Simulation summary

compound & space group & system & theory & total DOS mass m$_d$* at room temperature [m_0] & effective DOS N$_{eff}$ (T = 300 K) [×10¹⁹ per cm³] & S (model, 1e18 cm⁻³, 300 K) [uV/K] & PF_max (model, 300 K) [μW/(cm K²)] & ε$_∞$ & total dielectric constant (electronic + ionic) \\
\hline
cubic boron arsenide & - & hole carriers & PBEsol on HSE06 bands + spin-orbit coupling & 0.55 & 1.0 & 360 & 100 & 8.80 & 8.9 \\
alpha-molybdenum ditelluride & - & n-type conduction & PBEsol on HSE06 bands + spin-orbit coupling & 1.8 & 6.1 & -500 & 30 & 14.3 & 15.6 \\
wurtzite AlN & P63mc & holes & PBEsol on HSE06 bands + spin-orbit coupling & 1.7 & 5.4 & 530 & 20 & 4.00 & 7.9 \\